Task: estimate the GGA-PBE result for tetragonal barium titanate (#99).
Answer: unit cell volume (5 atoms) 67.52 Å³ and volume per atom 13.50 Å³

Task: estimate the r²SCAN+rVV10 result for cesium hexafluorohafnate (#164).
Answer: unit-cell volume 169.1 Å³ and number of formula units Z 1

Q: What does r²SCAN give for Cs3PtH5 (#127)?
A: The volume of the unit cell is 414.2 Å³ and the number of formula units Z is 2.

Q: What does r²SCAN+U give for BaSrFeWO6 (Cm)?
A: The unit cell volume (20 atoms) is 263.8 Å³.

Q: What does GGA-PBEsol give for GeSn2C3 (#1)?
A: The volume of the conventional unit cell is 105.1 Å³ and the number of formula units Z is 1.

Q: What does SevenNet-l3i5 (machine-learned potential) give for lanthanum aluminate (#194)?
A: The unit-cell volume is 137.5 Å³ and the number of formula units Z is 2.

Task: estimate the r²SCAN result for CsBa5Ta4Nb2O18 (Pmmm).
Answer: conventional cell volume 412.8 Å³ and number of atoms in the cell 30

Q: What does r²SCAN give for AcWO4F (C2/m)?
A: The unit cell volume is 567.0 Å³, the number of atoms in the cell is 28 and the volume per atom is 20.25 Å³.

Task: estimate the HISS result for BeZnSnPbAs4 (#82).
Answer: unit cell volume (Z = 2) 382.2 Å³ and volume per atom 23.89 Å³

Task: estimate the r²SCAN result for YSc2Ag4Si4 (#71).
Answer: conventional cell volume 395.8 Å³ and number of atoms in the cell 22

Task: estimate the r²SCAN result for Ag2CuAl3 (#156).
Answer: unit cell volume (6 atoms) 93.14 Å³ and volume per atom 15.52 Å³

Q: What does rev-vdW-DF2 give for Sn2NF (#31)?
A: The cell volume V (Z = 2) is 150.9 Å³ and the volume per atom is 18.86 Å³.

Q: What does GFN1-xTB (tight binding) give for GaAlP2 (P3m1)?
A: The unit-cell volume is 87.75 Å³ and the number of atoms in the cell is 4.

Q: What does HSE give for 6H hexagonal perovskite Ba3SrTa2O9?
A: The conventional cell volume (Z = 2) is 496.1 Å³ and the volume per atom is 16.54 Å³.

Task: estimate the GFN1-xTB (tight binding) result for In3P2As (#156).
Answer: unit cell volume 162.2 Å³ and number of atoms in the cell 6

Task: estimate the rev-vdW-DF2 result for Ge2Al2O5 (#164).
Answer: cell volume (9 atoms) 100.2 Å³ and volume per atom 11.14 Å³